Computed values

Q: What does hybrid DFT (HSE06) give for AuPt2Zn (space group I-4m2)?
A: The softest optical mode frequency at q = 0 (negative if unstable) is 89.80 1/cm.

Q: What does PET-OMat-S (machine-learned potential) give for Ca4TiN4 (space group P-1)?
A: The softest optical mode frequency at q = 0 (negative if unstable) is 86.78 1/cm.

Q: What does DFT (PBEsol) give for Ni3PdGa8 (space group Pm-3m)?
A: The softest optical mode frequency at q = 0 (negative if unstable) is 101.6 1/cm.

Task: estimate the SevenNet-0 (machine-learned potential) result for D1a MoNi4 ((001)-plane biaxial strain: +3%).
Answer: softest optical mode frequency at q = 0 (negative if unstable) 153.7 1/cm

Q: What does DFT (PBEsol) give for TaNbCo6Al4 (space group I4/mmm) ((001)-plane biaxial strain: -2.25%)?
A: The softest optical mode frequency at q = 0 (negative if unstable) is 105.3 1/cm.

Q: What does r²SCAN+D3(BJ) give for 3R-MoSSe (space group R3m)?
A: The softest optical mode frequency at q = 0 (negative if unstable) is 210.0 1/cm.

Q: What does DFT (r2SCAN) give for AgGa3As2Te2 (space group P-4m2)?
A: The softest optical mode frequency at q = 0 (negative if unstable) is 25.76 1/cm.

Q: What does DFT (PBEsol) give for Ga2Al3P4As (space group Imm2)?
A: The softest optical mode frequency at q = 0 (negative if unstable) is 74.45 1/cm.

Task: estimate the DFT (PBEsol) result for GaAs (gallium arsenide) (+3.6% strain applied along the [111] axis).
Answer: softest optical mode frequency at q = 0 (negative if unstable) 246.8 1/cm

Task: estimate the r²SCAN+D3(BJ) result for Ag2CaCl4 (space group C2/m).
Answer: softest optical mode frequency at q = 0 (negative if unstable) 30.97 1/cm, average ε_∞ 3.317 and polarization-averaged long-wavelength refractive index 1.821

Q: What does DFT (PBEsol) give for Zr2MnIr2NiAl2 (space group P-4m2)?
A: The softest optical mode frequency at q = 0 (negative if unstable) is 96.30 1/cm.

Q: What does DFT (PBEsol) give for YTaN2O (space group Ima2)?
A: The softest optical mode frequency at q = 0 (negative if unstable) is 80.91 1/cm, the average ε_∞ is 10.12 and the polarization-averaged long-wavelength refractive index is 3.182.

Q: What does PET-OMAD-S (machine-learned potential) give for BaGa2Al4 (space group Cmmm)?
A: The softest optical mode frequency at q = 0 (negative if unstable) is 32.79 1/cm.

Task: estimate the PET-OMat-S (machine-learned potential) result for Li4AgCl5 (space group R3m).
Answer: softest optical mode frequency at q = 0 (negative if unstable) 26.82 1/cm

Q: What does DFT (r2SCAN) give for MgAg2GeS4 (space group I-42m)?
A: The softest optical mode frequency at q = 0 (negative if unstable) is 49.65 1/cm, the average ε_∞ is 5.771 and the polarization-averaged long-wavelength refractive index is 2.402.

Q: What does SevenNet-l3i5 (machine-learned potential) give for FeCoSe3 (space group Cmc2_1)?
A: The softest optical mode frequency at q = 0 (negative if unstable) is 88.80 1/cm.

Task: estimate the HISS result for Pd2Cu2InSn (space group I4mm).
Answer: softest optical mode frequency at q = 0 (negative if unstable) 63.66 1/cm

Task: estimate the r²SCAN+D3(BJ) result for Ga2Sb2S3Te3 (space group R-3m).
Answer: softest optical mode frequency at q = 0 (negative if unstable) -148.4 1/cm

Q: What does DFT (PBEsol) give for ScZnRhO4 (space group Imma) (+1.5% biaxial strain in the (100) plane)?
A: The softest optical mode frequency at q = 0 (negative if unstable) is 102.2 1/cm.

Q: What does DFT (PBEsol) give for V3PtB4 (space group Pmmm)?
A: The softest optical mode frequency at q = 0 (negative if unstable) is 113.0 1/cm.

Task: estimate the DFT (PBEsol) result for BaAgI5Br (space group P1).
Answer: softest optical mode frequency at q = 0 (negative if unstable) 27.14 1/cm

Task: estimate the DFT (r2SCAN) result for Ti4MoWC4 (space group Pm) (+1.5% biaxial strain in the (001) plane, other dimensions held).
Answer: softest optical mode frequency at q = 0 (negative if unstable) 123.1 1/cm

Task: estimate the DFT (r2SCAN) result for GdKO2 (space group R-3m).
Answer: softest optical mode frequency at q = 0 (negative if unstable) -98.88 1/cm

Q: What does r²SCAN+D3(BJ) give for NbW2S4Te2 (space group Cm) (at 1.5 GPa)?
A: The softest optical mode frequency at q = 0 (negative if unstable) is 81.49 1/cm.

Q: What does BEEF-vdW give for Se (selenium) (space group Cmme)?
A: The softest optical mode frequency at q = 0 (negative if unstable) is 28.34 1/cm.

Task: estimate the r²SCAN+D3(BJ) result for 1T-TiTe2 (space group P-3m1) (on the lattice of TaTe2).
Answer: softest optical mode frequency at q = 0 (negative if unstable) 100.9 1/cm

Q: What does PET-OMAD-S (machine-learned potential) give for MoTiSiGe3 (space group C2)?
A: The softest optical mode frequency at q = 0 (negative if unstable) is 122.9 1/cm.

Task: estimate the PET-OMAD-S (machine-learned potential) result for BaMgAl (space group I4/mmm) (-2% strain applied along the [110] axis).
Answer: softest optical mode frequency at q = 0 (negative if unstable) 63.03 1/cm

Q: What does PET-MAD-S 1.6 (machine-learned potential) give for CsZnSb (space group P-6m2)?
A: The softest optical mode frequency at q = 0 (negative if unstable) is 56.80 1/cm.

Q: What does SevenNet-0+D3(BJ) (machine-learned potential) give for LaBiGa2O6 (space group Imm2)?
A: The softest optical mode frequency at q = 0 (negative if unstable) is -32.05 1/cm.

Task: estimate the MACE-MPA-0 (machine-learned potential) result for LaScNi2 (space group Amm2).
Answer: softest optical mode frequency at q = 0 (negative if unstable) 85.56 1/cm

Task: estimate the SevenNet-l3i5 (machine-learned potential) result for Y4NbV3Si4 (space group I-42m).
Answer: softest optical mode frequency at q = 0 (negative if unstable) 89.86 1/cm